Computed values

At the HSE06+D3 level, Al8C5S2 (R-3m) shows a volume of the unit cell (hexagonal axes) of 585.9 Å³ and a number of atoms in the cell of 45. At the PBEsol level, YInN2 (Cm) shows a volume of the unit cell (Z = 6) of 322.3 Å³. According to r2SCAN+rVV10, Nb2MoTe4 (P-1) has a volume of the unit cell (14 atoms) of 380.8 Å³. At the r²SCAN level, K3NdV2O8 (P21/m) shows a volume of the unit cell (Z = 2) of 442.4 Å³.